Simulation summary

MgPb2S2Se (space group Imm2, #44)
functional: DFT (PBE)
unit cell volume (Z = 2): 301.9 Å³